Calculated properties

## ordered Hf0.25Zr0.75O2 in P1, No. 1, Hf self-interstitial (Hf_i)
r2SCAN with HSE06 band edges results
remark: further charges may be stable
zero-phonon line for hole capture in charge state +2: 3.59 eV
peak photon energy emitted if hole capture by the +2 charge state is radiative: 2.90 eV
emission linewidth at 300 K for hole capture by the +2 charge state: 0.60 eV

## wurtzite AlN in P63mc, Ru on Al's site
hybrid DFT (HSE06) results
0–0 transition energy for electron capture starting from charge state +1: 2.86 eV
Franck–Condon shift for electron capture at charge +1: 0.76 eV
mean phonon energy of the q → q − 1 electron-capture transition with q = +1: 90 meV
HR factor S, lower limit (e⁻ capture, charge state +1): 8.5
classical energy barrier to non-radiative electron capture by the defect in charge state +1: 1.43 eV
PL peak position for radiative electron capture by the +1 charge state: 2.09 eV

## diarsenic triselenide (As2Se3) in C2/m, No. 12, F dopant on a Se site (F_Se), Wyckoff position 4i (0.27, 0, 0.33)
r2SCAN+rVV10 with HSE06 band edges results
0–0 transition energy for electron capture starting from charge state 0: 0.80 eV
Franck–Condon shift for electron capture at charge 0: 0.43 eV
mean phonon energy of the q → q − 1 electron-capture transition with q = 0: 14 meV
HR factor S, lower limit (e⁻ capture, charge state 0): 30.8
classical energy barrier to non-radiative electron capture by the defect in charge state 0: 0.08 eV
PL peak position for radiative electron capture by the 0 charge state: 0.36 eV

## orthorhombic perovskite strontium hafnium oxide in Pnma, No. 62, N dopant on an O site (N_O), 8d site (0.22, 0.54, 0.72)
r2SCAN with HSE06 band edges results
remark: further charges may be stable
0–0 transition energy for electron capture starting from charge state 0: 3.63 eV
Franck–Condon shift for electron capture at charge 0: 1.25 eV
mean phonon energy of the q → q − 1 electron-capture transition with q = 0: 51 meV
HR factor S, lower limit (e⁻ capture, charge state 0): 24.6
PL peak position for radiative electron capture by the 0 charge state: 2.38 eV

## SrCaSn in Pnma, B on Sn's site
r2SCAN with HSE06 band edges results
zero-phonon line for hole capture in charge state -1: 0.45 eV
Franck–Condon relaxation energy on hole trapping by the -1 charge state: 0.16 eV
mean phonon energy ħω for hole capture at q = -1: 18 meV
lower bound to the Huang-Rhys S factor for hole capture at a centre in charge state -1: 9.0
classical activation energy for non-radiative capture of a hole by the defect with charge -1: 0.13 eV
peak photon energy emitted if hole capture by the -1 charge state is radiative: 0.29 eV

## ordered In0.75Al0.25As in P-43m, No. 215, O dopant on an As site (O_As)
r2SCAN+rVV10 with HSE06 band edges results
remark: further charges may be stable
zero-phonon line for hole capture in charge state -1: 0.69 eV
Franck–Condon relaxation energy on hole trapping by the -1 charge state: 0.35 eV
mean phonon energy ħω for hole capture at q = -1: 21 meV
classical activation energy for non-radiative capture of a hole by the defect with charge -1: 0.08 eV
peak photon energy emitted if hole capture by the -1 charge state is radiative: 0.34 eV
emission linewidth at 300 K for hole capture by the -1 charge state: 0.32 eV

## chalcopyrite copper aluminium ditelluride, vanadium dopant on a Cu site
r2SCAN+rVV10 with HSE06 band edges results
zero-phonon line for hole capture in charge state 0: 1.23 eV
Franck–Condon relaxation energy on hole trapping by the 0 charge state: 0.12 eV
peak photon energy emitted if hole capture by the 0 charge state is radiative: 1.12 eV
emission linewidth at 300 K for hole capture by the 0 charge state: 0.18 eV

## rubidium cadmium trichloride (RbCdCl3) in Pnma, No. 62, Ba dopant on a Rb site (Ba_Rb)
r2SCAN+rVV10 with HSE06 band edges results
remark: further charges may be stable
zero-phonon line for hole capture in charge state 0: 4.14 eV
Franck–Condon relaxation energy on hole trapping by the 0 charge state: 1.40 eV
mean phonon energy ħω for hole capture at q = 0: 21 meV
lower bound to the Huang-Rhys S factor for hole capture at a centre in charge state 0: 67.5
classical activation energy for non-radiative capture of a hole by the defect with charge 0: 1.34 eV
peak photon energy emitted if hole capture by the 0 charge state is radiative: 2.74 eV

## Rb2Cu2TiS4 in P42/mcm, N on S's site
r2SCAN with HSE06 band edges results
0–0 transition energy for electron capture starting from charge state 0: 1.41 eV
Franck–Condon shift for electron capture at charge 0: 0.33 eV
mean phonon energy of the q → q − 1 electron-capture transition with q = 0: 42 meV
HR factor S, lower limit (e⁻ capture, charge state 0): 7.9
classical energy barrier to non-radiative electron capture by the defect in charge state 0: 0.90 eV
PL peak position for radiative electron capture by the 0 charge state: 1.08 eV

## tin(II) tetraborate (SnB4O7) in Pmn2_1, No. 31, Cl dopant on an O site (Cl_O), at (0, 0.77, 0.34), Wyckoff 2a
r2SCAN with HSE06 band edges results
remark: further charges may be stable
zero-phonon line for hole capture in charge state 0: 4.19 eV
Franck–Condon relaxation energy on hole trapping by the 0 charge state: 1.55 eV
mean phonon energy ħω for hole capture at q = 0: 57 meV
lower bound to the Huang-Rhys S factor for hole capture at a centre in charge state 0: 27.1
classical activation energy for non-radiative capture of a hole by the defect with charge 0: 1.13 eV
peak photon energy emitted if hole capture by the 0 charge state is radiative: 2.64 eV

## tetragonal silver gallium disulfide, Co dopant on a Ga site (Co_Ga)
hybrid DFT (HSE06) results
0–0 transition energy for electron capture starting from charge state 0: 1.98 eV
Franck–Condon shift for electron capture at charge 0: 0.23 eV
mean phonon energy of the q → q − 1 electron-capture transition with q = 0: 40 meV
HR factor S, lower limit (e⁻ capture, charge state 0): 5.7
classical energy barrier to non-radiative electron capture by the defect in charge state 0: 3.39 eV
PL peak position for radiative electron capture by the 0 charge state: 1.75 eV

## Si2CN4 in Aea2, No. 41, interstitial Ta (Ta_i)
r2SCAN with HSE06 band edges results
remark: further charges may be stable
0–0 transition energy for electron capture starting from charge state 0: 2.75 eV
Franck–Condon shift for electron capture at charge 0: 0.82 eV
mean phonon energy of the q → q − 1 electron-capture transition with q = 0: 97 meV
HR factor S, lower limit (e⁻ capture, charge state 0): 8.4
classical energy barrier to non-radiative electron capture by the defect in charge state 0: 1.15 eV
PL peak position for radiative electron capture by the 0 charge state: 1.94 eV

## Mg2V2O7 in P-1, Mo on V's site, site 2i at 0.46 0.15 0.36
hybrid DFT (HSE06) results
remark: further charges may be stable
zero-phonon line for hole capture in charge state 0: 2.81 eV
Franck–Condon relaxation energy on hole trapping by the 0 charge state: 1.06 eV
mean phonon energy ħω for hole capture at q = 0: 83 meV
lower bound to the Huang-Rhys S factor for hole capture at a centre in charge state 0: 12.8
classical activation energy for non-radiative capture of a hole by the defect with charge 0: 0.72 eV
peak photon energy emitted if hole capture by the 0 charge state is radiative: 1.75 eV

## lithium orthoantimonate (Li3SbO4) in P2/c, No. 13, F dopant on an O site (F_O), 4g site at (0.26, 0.14, 0.02)
r2SCAN with HSE06 band edges results
zero-phonon line for hole capture in charge state -1: 3.71 eV
Franck–Condon relaxation energy on hole trapping by the -1 charge state: 1.39 eV
mean phonon energy ħω for hole capture at q = -1: 63 meV
lower bound to the Huang-Rhys S factor for hole capture at a centre in charge state -1: 22.0
classical activation energy for non-radiative capture of a hole by the defect with charge -1: 0.97 eV
peak photon energy emitted if hole capture by the -1 charge state is radiative: 2.32 eV

## LaSi2P6 in Cmc2_1, No. 36, C dopant on a P site (C_P), at (0, 0.16, 0.72), Wyckoff 4a
r2SCAN with HSE06 band edges results
0–0 transition energy for electron capture starting from charge state 0: 1.03 eV
Franck–Condon shift for electron capture at charge 0: 0.26 eV
mean phonon energy of the q → q − 1 electron-capture transition with q = 0: 44 meV
HR factor S, lower limit (e⁻ capture, charge state 0): 5.9
classical energy barrier to non-radiative electron capture by the defect in charge state 0: 0.57 eV
PL peak position for radiative electron capture by the 0 charge state: 0.77 eV

## Y2(CN2)3 in R-3c, P on N's site
r2SCAN with HSE06 band edges results
remark: further charges may be stable
0–0 transition energy for electron capture starting from charge state +1: 3.99 eV
Franck–Condon shift for electron capture at charge +1: 0.79 eV
mean phonon energy of the q → q − 1 electron-capture transition with q = +1: 78 meV
HR factor S, lower limit (e⁻ capture, charge state +1): 10.2
classical energy barrier to non-radiative electron capture by the defect in charge state +1: 3.24 eV
PL peak position for radiative electron capture by the +1 charge state: 3.20 eV